First-principles data

crystal, symmetry, method, phonon contribution to the entropy (T = 50 K) [J/(mol K)], phonon contribution to the entropy (T = 100 K) [J/(mol K)], phonon contribution to the entropy (T = 200 K) [J/(mol K)], phonon contribution to the entropy (T = 298 K) [J/(mol K)], phonon contribution to the entropy (T = 600 K) [J/(mol K)], phonon contribution to the entropy (T = 1000 K) [J/(mol K)]
monoclinic ordered Ba0.2Ca0.8Se, "C2/m, #12", r²SCAN+rVV10, 7.8, 26.4, 55.0, 73.8, 107.8, 133.2
Nb5Pd4P4, I4/m, r²SCAN, 29, 113, 266, 380, 594, 758
Mg3FeAl9Si5, P-62m, r²SCAN, 23, 108, 302, 452, 745, 970
cubic FeMoGe, "F-43m, #216", r²SCAN, 3.0, 16.8, 49.8, 75.3, 124.5, 162.0
tetragonal Zn2YLaAs2O2, "P4mm, #99", r²SCAN, 26.4, 84.0, 180.8, 249.6, 380.8, 481.6
triclinic Ga2MnTe3S, "P1, #1", r²SCAN+rVV10, 44.8, 109.2, 205.8, 270.2, 388.5, 476.7
monoclinic BaSb3, "C2/m, #12", r²SCAN+rVV10, 38.4, 88.0, 150.4, 189.2, 258.0, 308.8
BaRh2O6, P-31m, r²SCAN, 22.5, 60.3, 133.2, 195.3, 330.3, 440.1
monoclinic CrCoLa2O6, "P21/c, #14", r²SCAN+U, 11, 46, 127, 198, 351, 473
Ba2Zr3S8, C2/m, r²SCAN+rVV10, 53, 147, 308, 422, 640, 802
orthorhombic ordered BaTe0.25Se0.75, "Pmmm, #47", r²SCAN+rVV10, 16.8, 42.2, 74.0, 93.2, 127.8, 153.2
monoclinic FeB4O7, "P21/m, #11", r²SCAN+U, 2, 16, 59, 108, 246, 379
AgZnTe2, I-42d, r²SCAN+rVV10, 40.0, 85.2, 146.0, 184.0, 252.8, 303.2
orthorhombic SnMgSr, "Pnma, #62", r²SCAN, 15.9, 46.2, 90.0, 118.2, 169.2, 207.3
tetragonal Ga5CoU, "P4/mmm, #123", r²SCAN, 23.8, 83.3, 179.9, 244.3, 363.3, 451.5
tetragonal MoLa2O6, "I41/acd, #142", r²SCAN, 18.0, 59.4, 140.4, 206.1, 342.0, 451.8
monoclinic NbAlO4, -, r²SCAN, 2.4, 15.0, 52.2, 88.8, 173.4, 244.8
NaCl-type BiLu, -, r²SCAN+rVV10, 18.6, 44.2, 76.2, 95.6, 130.2, 155.6
monoclinic HfCu2Te2Se, "C2/m, #12", r²SCAN, 33.6, 94.2, 181.8, 238.8, 341.4, 417.0
tetragonal InAgSiSe4, "I-4, #82", r²SCAN+rVV10, 50.4, 114.1, 207.2, 270.2, 387.1, 475.3
kyawthuite (BiSbO4), "C2/c, #15", r²SCAN, 11.4, 35.4, 84.6, 126.0, 215.4, 288.6
tetragonal SnHfO4, "I41md, #109", r²SCAN, 7.2, 28.2, 74.4, 115.2, 204.6, 277.2
tetragonal La2NTeF, "I-4m2, #119", r²SCAN, 23.0, 61.5, 121.5, 164.0, 246.0, 308.5
trigonal MoW3Se4S4, "P3m1, #156", r²SCAN+rVV10, 23, 84, 211, 311, 506, 656
monoclinic C10H18MnN2O8, "P21/c, #14", r²SCAN+rVV10, 58, 164, 343, 484, 835, 1182
orthorhombic perovskite AlScO3, -, r²SCAN, 1.0, 9.0, 36.5, 66.5, 137.5, 197.0
LaAuSn, P63mc, r²SCAN, 30.0, 67.2, 114.3, 143.1, 194.7, 232.8
Ag2TiSnS4, Pmn21, r²SCAN, 67.2, 139.2, 244.0, 315.2, 448.8, 549.6
monoclinic Nb2TiZnO8, "P2, #3", r²SCAN, 12, 50, 142, 222, 401, 546
hexagonal Pt2YB, "P6222, #180", r²SCAN, 18.0, 51.2, 99.6, 132.4, 196.8, 246.4
rhombohedral ScYBa3S6, "R-3c, #167", r²SCAN+rVV10, 38, 124, 266, 365, 550, 689
pseudowollastonite-type BaGeO3, "C2/c, #15", r²SCAN, 12.5, 39.5, 86.5, 122.5, 197.5, 258.5